Compound  Space group  Functional  Result
Bi6SeO12  R-3  Boltzmann equation in r²SCAN  fractional contribution of intermode tunnelling to κ_ph at room temperature from the phonon Boltzmann equation in r2SCAN 26.19 %; κ_L,max/κ_L,min (r2SCAN, 300 K) 1.69; κ_lat along the lowest-conductivity axis (T = 300 K, r²SCAN) 1.37 W m-1 K-1; mean phonon Γ/ω (r2SCAN, 300 K) 4.7 %; average κ_L at room temperature (BTE, r2SCAN) 1.68 W m-1 K-1
Bi₃LaSr₃  No. 9  Boltzmann equation in r²SCAN+rVV10  fractional contribution of intermode tunnelling to κ_ph at room temperature from the phonon Boltzmann equation in r2SCAN 11.84 %; r2SCAN Boltzmann-transport lattice thermal conductivity anisotropy (highest/lowest direction) at room temperature 1.06; lowest principal lattice thermal conductivity at room temperature from the phonon Boltzmann equation with r2SCAN force constants 1.18 W m-1 K-1; mean fractional phonon linewidth at room temperature from r²SCAN Boltzmann transport calculations 1.59 %; average κ_L at room temperature (BTE, r2SCAN) 1.21 W m-1 K-1
Mg₆LuNaS₈  No. 160  Boltzmann equation in r²SCAN  fractional contribution of intermode tunnelling to κ_ph at room temperature from the phonon Boltzmann equation in r2SCAN 3.01 %; κ_L,max/κ_L,min (r2SCAN, 300 K) 5.9; κ_lat along the lowest-conductivity axis (T = 300 K, r²SCAN) 1.86 W m-1 K-1; mean phonon Γ/ω (r2SCAN, 300 K) 1.2 %; average κ_L at room temperature (BTE, r2SCAN) 7.96 W m-1 K-1
strontium metagermanate (SrGeO₃)  No. 2  Boltzmann equation in r²SCAN  fractional contribution of intermode tunnelling to κ_ph at room temperature from the phonon Boltzmann equation in r2SCAN 16.10 %; κ_L,max/κ_L,min (r2SCAN, 300 K) 1.49; κ_lat along the lowest-conductivity axis (T = 300 K, r²SCAN) 1.72 W m-1 K-1; mean phonon Γ/ω (r2SCAN, 300 K) 2.5 %; average κ_L at room temperature (BTE, r2SCAN) 2.15 W m-1 K-1
niobium(IV) bromide (NbBr₄)  No. 12  Boltzmann equation in r²SCAN+rVV10  fractional contribution of intermode tunnelling to κ_ph at room temperature from the phonon Boltzmann equation in r2SCAN 5.65 %; r2SCAN Boltzmann-transport lattice thermal conductivity anisotropy (highest/lowest direction) at room temperature 7.23; lowest principal lattice thermal conductivity at room temperature from the phonon Boltzmann equation with r2SCAN force constants 0.61 W m-1 K-1; mean fractional phonon linewidth at room temperature from r²SCAN Boltzmann transport calculations 2.12 %; direction-averaged lattice thermal conductivity κ_L at room temperature from dispersion-corrected r2SCAN 1.91 W m-1 K-1
FeK₃O₃  No. 12  Boltzmann equation in r²SCAN  fractional contribution of intermode tunnelling to κ_ph at room temperature from the phonon Boltzmann equation in r2SCAN 28.42 %; mean phonon Γ/ω (r2SCAN, 300 K) 6.3 %